Simulation summary

M'-YTaO4, electron carriers by HSE06 + spin-orbit coupling => peak thermoelectric power factor per relaxation time at 300 K 11 ×10¹⁰ W/(m K² s), peak thermoelectric power factor per relaxation time at 600 K 23 ×10¹⁰ W/(m K² s), peak thermoelectric power factor per relaxation time at 900 K 30 ×10¹⁰ W/(m K² s)
alpha-GaPO4 (P3121, #152), holes by r2SCAN + spin-orbit coupling (remark: The holes are so heavy that they may hop rather than move in bands, which the calculation assumes) => peak thermoelectric power factor per relaxation time at 300 K 11 ×10¹⁰ W/(m K² s), peak thermoelectric power factor per relaxation time at 600 K 10 ×10¹⁰ W/(m K² s), peak thermoelectric power factor per relaxation time at 900 K 9.5 ×10¹⁰ W/(m K² s)
CuRhO2 (P63/mmc, #194), holes by r2SCAN + spin-orbit coupling (remark: The undoped crystal's own electrons and holes change the coefficient by 10 μV/K or more up to 10¹⁹ per cm³ at 900 K, and the second set's often at heavier doping and lower temperature too. Those values, of which some even have their sign reversed, hang on the gap, and on giving electrons and holes the same relaxation time. r2SCAN usually makes a gap too narrow. HSE06 gives these bands a gap of 2.25 eV) => peak thermoelectric power factor per relaxation time at 300 K 18 ×10¹⁰ W/(m K² s), peak thermoelectric power factor per relaxation time at 600 K 41 ×10¹⁰ W/(m K² s), peak thermoelectric power factor per relaxation time at 900 K 57 ×10¹⁰ W/(m K² s)
Tm2CdGe2 (P4/mbm, #127), electron carriers by r2SCAN + spin-orbit coupling (remark: The undoped crystal's own electrons and holes change the coefficient by 10 μV/K or more up to 10²¹ per cm³ at 300 K, up to 10²¹ at 600 K and up to 10²¹ at 900 K, and the second set's often at heavier doping and lower temperature too. Those values, of which some even have their sign reversed, hang on the overlap, and on giving electrons and holes the same relaxation time. r2SCAN can close a real gap. In the DFT code and without spin-orbit coupling, HSE06 gives these bands no gap) => peak thermoelectric power factor per relaxation time at 300 K 0.0038 ×10¹⁰ W/(m K² s)
CaV2O6 (C2/m), holes by r2SCAN + spin-orbit coupling => peak thermoelectric power factor per relaxation time at 300 K 25 ×10¹⁰ W/(m K² s), peak thermoelectric power factor per relaxation time at 600 K 33 ×10¹⁰ W/(m K² s), peak thermoelectric power factor per relaxation time at 900 K 35 ×10¹⁰ W/(m K² s)
cristobalite-type BAsO4 (I-4, #82), electron carriers by HSE06 + spin-orbit coupling => peak thermoelectric power factor per relaxation time at 300 K 3.2 ×10¹⁰ W/(m K² s), peak thermoelectric power factor per relaxation time at 600 K 8.7 ×10¹⁰ W/(m K² s), peak thermoelectric power factor per relaxation time at 900 K 15 ×10¹⁰ W/(m K² s)
Cd4BeS5 (I-4, #82), holes by r2SCAN + spin-orbit coupling => peak thermoelectric power factor per relaxation time at 300 K 17 ×10¹⁰ W/(m K² s), peak thermoelectric power factor per relaxation time at 600 K 42 ×10¹⁰ W/(m K² s), peak thermoelectric power factor per relaxation time at 900 K 59 ×10¹⁰ W/(m K² s)
Tl2SnF6 (P-3m1), electrons by HSE06 + spin-orbit coupling => peak thermoelectric power factor per relaxation time at 300 K 6.2 ×10¹⁰ W/(m K² s), peak thermoelectric power factor per relaxation time at 600 K 17 ×10¹⁰ W/(m K² s), peak thermoelectric power factor per relaxation time at 900 K 30 ×10¹⁰ W/(m K² s)
AlPO4 (I-4, #82), holes by r2SCAN + spin-orbit coupling (remark: The holes are so heavy that they may hop rather than move in bands, which the calculation assumes) => peak thermoelectric power factor per relaxation time at 300 K 16 ×10¹⁰ W/(m K² s), peak thermoelectric power factor per relaxation time at 600 K 24 ×10¹⁰ W/(m K² s), peak thermoelectric power factor per relaxation time at 900 K 24 ×10¹⁰ W/(m K² s)
LiMoS2 (P-1, #2), electron carriers by HSE06 + spin-orbit coupling => peak thermoelectric power factor per relaxation time at 300 K 17 ×10¹⁰ W/(m K² s), peak thermoelectric power factor per relaxation time at 600 K 30 ×10¹⁰ W/(m K² s), peak thermoelectric power factor per relaxation time at 900 K 33 ×10¹⁰ W/(m K² s)
half-Heusler FeZrTe, holes by r2SCAN + spin-orbit coupling (remark: The undoped crystal's own electrons and holes change the coefficient by 10 μV/K or more up to 10¹⁸ per cm³ at 900 K, and the second set's often at heavier doping and lower temperature too. Those values hang on the gap, and on giving electrons and holes the same relaxation time. r2SCAN usually makes a gap too narrow. HSE06 gives these bands a gap of 1.77 eV) => peak thermoelectric power factor per relaxation time at 300 K 33 ×10¹⁰ W/(m K² s), peak thermoelectric power factor per relaxation time at 600 K 83 ×10¹⁰ W/(m K² s), peak thermoelectric power factor per relaxation time at 900 K 120 ×10¹⁰ W/(m K² s)
BaSrMgTeO6 (F-43m), electrons by HSE06 + spin-orbit coupling => peak thermoelectric power factor per relaxation time at 300 K 2.5 ×10¹⁰ W/(m K² s), peak thermoelectric power factor per relaxation time at 600 K 6.9 ×10¹⁰ W/(m K² s), peak thermoelectric power factor per relaxation time at 900 K 12 ×10¹⁰ W/(m K² s)
LiY(BH4)4 (P-42m, #111), holes by r2SCAN + spin-orbit coupling => peak thermoelectric power factor per relaxation time at 300 K 15 ×10¹⁰ W/(m K² s), peak thermoelectric power factor per relaxation time at 600 K 28 ×10¹⁰ W/(m K² s), peak thermoelectric power factor per relaxation time at 900 K 34 ×10¹⁰ W/(m K² s)
Ba3SiO5 (I4/mcm, #140), electron carriers by r2SCAN + spin-orbit coupling => peak thermoelectric power factor per relaxation time at 300 K 17 ×10¹⁰ W/(m K² s), peak thermoelectric power factor per relaxation time at 600 K 32 ×10¹⁰ W/(m K² s), peak thermoelectric power factor per relaxation time at 900 K 39 ×10¹⁰ W/(m K² s)
CdGeAsP (Cc, #9), holes by r2SCAN + spin-orbit coupling (remark: The undoped crystal's own electrons and holes change the coefficient by 10 μV/K or more up to 10¹⁸ per cm³ at 900 K, and the second set's often at heavier doping and lower temperature too. Those values hang on the gap, and on giving electrons and holes the same relaxation time. r2SCAN usually makes a gap too narrow. HSE06 gives these bands a gap of 1.06 eV) => maximum PF/τ at 300 K with a Seebeck coefficient of at least 100 μV/K in magnitude 6.1 ×10¹⁰ W/(m K² s), maximum PF/τ at 600 K with a Seebeck coefficient of at least 100 μV/K in magnitude 30 ×10¹⁰ W/(m K² s)
SC16 GaAs, holes by r2SCAN + spin-orbit coupling (remark: The undoped crystal's own electrons and holes change the coefficient by 10 μV/K or more up to 10¹⁹ per cm³ at 300 K, up to 10¹⁹ at 600 K and up to 10²⁰ at 900 K, and the second set's often at heavier doping and lower temperature too. Those values, of which some even have their sign reversed, hang on the gap, and on giving electrons and holes the same relaxation time. r2SCAN can close a real gap) => maximum PF/τ at 300 K with a Seebeck coefficient of at least 100 μV/K in magnitude 3.3 ×10¹⁰ W/(m K² s), maximum PF/τ at 600 K with a Seebeck coefficient of at least 100 μV/K in magnitude 15 ×10¹⁰ W/(m K² s)
CuAlSnS4 (Imma, #74), electron carriers by HSE06 + spin-orbit coupling => peak thermoelectric power factor per relaxation time at 300 K 6.0 ×10¹⁰ W/(m K² s), peak thermoelectric power factor per relaxation time at 600 K 15 ×10¹⁰ W/(m K² s), peak thermoelectric power factor per relaxation time at 900 K 28 ×10¹⁰ W/(m K² s)
MgPtAu2O4 (P2/m), holes by r2SCAN + spin-orbit coupling (remark: The undoped crystal's own electrons and holes change the coefficient by 10 μV/K or more up to 10¹⁹ per cm³ at 300 K, up to 10¹⁹ at 600 K and up to 10²⁰ at 900 K, and the second set's often at heavier doping and lower temperature too. Those values hang on the gap, and on giving electrons and holes the same relaxation time. r2SCAN usually makes a gap too narrow. HSE06 gives these bands a gap of 0.75 eV) => peak thermoelectric power factor per relaxation time at 300 K 4.2 ×10¹⁰ W/(m K² s), peak thermoelectric power factor per relaxation time at 600 K 11 ×10¹⁰ W/(m K² s), peak thermoelectric power factor per relaxation time at 900 K 26 ×10¹⁰ W/(m K² s)
La3Ta2N5Se2 (I4/mmm, #139), electron carriers by HSE06 + spin-orbit coupling => maximum PF/τ at 900 K with a Seebeck coefficient of at least 100 μV/K in magnitude 12 ×10¹⁰ W/(m K² s)
Ga2SiTe (I-42d, #122), holes by r2SCAN + spin-orbit coupling (remark: The undoped crystal's own electrons and holes change the coefficient by 10 μV/K or more up to 10¹⁸ per cm³ at 900 K, and the second set's often at heavier doping and lower temperature too. Those values hang on the gap, and on giving electrons and holes the same relaxation time. r2SCAN usually makes a gap too narrow. HSE06 gives these bands a gap of 1.28 eV) => peak thermoelectric power factor per relaxation time at 300 K 7.2 ×10¹⁰ W/(m K² s), peak thermoelectric power factor per relaxation time at 600 K 27 ×10¹⁰ W/(m K² s), peak thermoelectric power factor per relaxation time at 900 K 55 ×10¹⁰ W/(m K² s)
LiGaRh4O8 (F-43m, #216), electron carriers by r2SCAN + spin-orbit coupling (remark: The undoped crystal's own electrons and holes change the coefficient by 10 μV/K or more up to 10¹⁸ per cm³ at 900 K, and the second set's often at heavier doping and lower temperature too. Those values hang on the gap, and on giving electrons and holes the same relaxation time. r2SCAN usually makes a gap too narrow. HSE06 gives these bands a gap of 2.67 eV) => peak thermoelectric power factor per relaxation time at 300 K 9.2 ×10¹⁰ W/(m K² s), peak thermoelectric power factor per relaxation time at 600 K 24 ×10¹⁰ W/(m K² s), peak thermoelectric power factor per relaxation time at 900 K 42 ×10¹⁰ W/(m K² s)
Na4SnO3 (Cc, #9), holes by HSE06 + spin-orbit coupling => peak thermoelectric power factor per relaxation time at 300 K 7.8 ×10¹⁰ W/(m K² s), peak thermoelectric power factor per relaxation time at 600 K 16 ×10¹⁰ W/(m K² s), peak thermoelectric power factor per relaxation time at 900 K 18 ×10¹⁰ W/(m K² s)
ZrSnF6 (P2/c, #13), electron carriers by r2SCAN + spin-orbit coupling => peak thermoelectric power factor per relaxation time at 300 K 9.2 ×10¹⁰ W/(m K² s), peak thermoelectric power factor per relaxation time at 600 K 17 ×10¹⁰ W/(m K² s), peak thermoelectric power factor per relaxation time at 900 K 20 ×10¹⁰ W/(m K² s)
delafossite YCuO2 (R-3m, #166), electron carriers by HSE06 + spin-orbit coupling => peak thermoelectric power factor per relaxation time at 300 K 12 ×10¹⁰ W/(m K² s), peak thermoelectric power factor per relaxation time at 600 K 32 ×10¹⁰ W/(m K² s), peak thermoelectric power factor per relaxation time at 900 K 59 ×10¹⁰ W/(m K² s)